| compound | symmetry | system | functional | surface energy [J/m^2] |
|---|---|---|---|---|
| ScZrN2(1 0 0) | P4/mmm, no. 123 | terminated by half a layer of ZrN over ScN | r2SCAN | 2.3 |
| LaCoSi | P213 | (111) surface, no spin | r2SCAN | 1.5 |